Within hybrid DFT (HSE06), interstitial Fe in amorphous Si2N2O (remark: this method missed its lab check in oxides; a learned potential made the glass) is found to have a standard deviation over sites of the vertical charge transition level above the VBM, charge +2 to +1 of 0.31 eV, a standard deviation over sites of the vertical charge transition level above the VBM, charge +1 to 0 of 0.17 eV and a standard deviation over sites of the vertical charge transition level above the VBM, charge 0 to +1 of 0.46 eV.
Se2S in P1, no. 1 was studied in r²SCAN+rVV10, where its Se-projected mean phonon frequency equals 129 cm-1 and its S-projected mean phonon frequency equals 229 cm-1.